Q: What does r2SCAN+rVV10 give for MgGa2Br8 in C2/c, No. 15?
A: The energy above hull (E_hull) is 0.0 meV/atom, the cohesive energy is 2.93 eV per atom and the density is 4.01 g/cc.

Task: estimate the r2SCAN with HSE06 band edges result for Mg on Tb's site in Tb3Cu3Sb4 in I-43d (remark: 4f levels left out).
Answer: acceptor level (-/0) above Ev 0.01 eV and acceptor level (-/0) below Ec 0.56 eV

Task: estimate the DFT-r2SCAN result for Ca3Tl in Fm-3m, No. 225.
Answer: R(450 nm) 65 %, R(550 nm) 64 %, R(633 nm) 68 % and R(650 nm) 67 %

Q: What does DFT-PBEsol give for a sulfur atom occupying a chlorine lattice site (SCl) (next to 1 Mn) in Fr2MnCl4 in I4/mmm, No. 139 (substitution level 1/16)?
A: The computed widest DOS gap near the Fermi level EF is 0.927 eV and the computed energy separation between the highest filled and lowest empty states is 0.657 eV.

Q: What does DFT-r2SCAN give for Ca3AgZn2 in P4/mmm, No. 123?
A: The E_f is -0.2 eV per atom.

Q: What does DFT-r2SCAN give for NiPdGaAl in P4mm, No. 99?
A: The Ga 4p PDOS per atom integrated over occupied states is 2.3, the centre of gravity of the occupied Ga 4p states with respect to the Fermi energy is -4.55 eV, the Al 3p PDOS per atom integrated over occupied states is 2.3 and the centre of gravity of the occupied Al 3p states with respect to the Fermi energy is -4.55 eV.

Task: estimate the LDA (VWN) result for AlMo in I4_1/amd, No. 141.
Answer: mean density of states in a window of roughly ±0.4 eV centred on EF 0.370 states/eV per atom

Q: What does r2SCAN+rVV10 shifted to the HSE06 gap give for CuSe6Cl2 in P-1, No. 2?
A: The computed offset of the absorption onset above the band gap is 0.07 eV, the threshold energy for direct absorption of 10 per micrometer is 1.54 eV, the optical absorption coefficient for vertical transitions at a wavelength of 589 nm is 5.1 per μm and the maximum theoretical PV efficiency for a 0.5-micrometer-thick absorber (direct absorption only) is 30.9 %.

Task: estimate the r2SCAN+rVV10 with HSE06 band edges result for Fmmm Cs2P3(001) on C2/c Bi2Se3O10(110).
Answer: hole barrier from Cs2P3 into Bi2Se3O10 2.97 eV

Task: estimate the DFT-r2SCAN result for Pd4Ag2Au5 in P-1, No. 2.
Answer: product of resistivity and electron mean free path along the least favourable axis 15.1 ×10⁻¹⁶ Ω m²

Task: estimate the DFT-r2SCAN result for Mg9InBi2 in P4/mmm, No. 123.
Answer: imaginary dielectric function ε2 (interband only) at 0.5 eV 93, imaginary dielectric function ε2 (interband only) at 0.75 eV 47, imaginary dielectric function ε2 (interband only) at 1 eV 31, imaginary dielectric function ε2 (interband only) at 1.25 eV 34, imaginary dielectric function ε2 (interband only) at 1.5 eV 34 and imaginary dielectric function ε2 (interband only) at 2 eV 27

Task: estimate the r2SCAN shifted to the HSE06 gap result for Ag2AuAsS4 in I-4, No. 82.
Answer: computed offset of the absorption onset above the band gap 0.02 eV, threshold energy for direct absorption of 10 per micrometer 1.77 eV, optical absorption coefficient for vertical transitions at a wavelength of 589 nm 27 per μm and maximum theoretical PV efficiency for a 0.5-micrometer-thick absorber (direct absorption only) 29.2 %

Q: What does DD-r2SCANH with spin-orbit coupling give for Zn4V2O9 in P21?
A: The difference between the lowest direct and fundamental band gaps (E_dir − Eg) in DD-r2SCANH is 0.02 eV.

Q: What does DFT-r2SCAN give for Zn2MoO4(TeO3) in P2_1, No. 4?
A: The distance between the nearest molybdenum and oxygen atoms is 1.76 angstrom, the distance between the nearest tellurium and oxygen atoms is 1.89 angstrom and the distance between the nearest zinc and oxygen atoms is 1.93 angstrom.

Q: What does DFT-r2SCAN give for AlSiCN in Pmc2_1, No. 26?
A: The density is 3.23 g/cc, the formation energy ΔEcp relative to the most competing phases is 197 meV/atom and the cohesive energy is 5.93 eV per atom.

Q: What does DFT-r2SCAN give for a silicon atom occupying an aluminum lattice site neighboring the aluminum vacancy (SiAl–VAl) in theta-aluminium oxide (remark: the host may rearrange around Si_Al–v_Al(-1))?
A: The binding energy of the complex for (Si_Al–V_Al)⁻ formed from Si_Al⁺ + V_Al²⁻ (positive means attraction) is 0.98 eV.